First-principles data

Formula, Functional, Remark, log10(compensating charge concentration [cm^-3])
"CuI, doped with 10^16.5 cm⁻³ Na, grown at 190 °C with anion share 0.75", HSE (33% exact exchange) defect energies in mass action, an upper limit, 12